Computed values

crystal & symmetry & method & net moment [μB/formula unit] \\
\hline
tetragonal Ba2Ca2As2O & No. 139 & r2SCAN & 0.00 \\
cubic Fe3Ge & No. 223 & r2SCAN+rVV10 & 7.98 \\
hexagonal Hf4GaSnC2 & No. 187 & PBEsol & 0.00 \\
orthorhombic BaGd2CoO5 & No. 71 & r2SCAN+U & 0.00 \\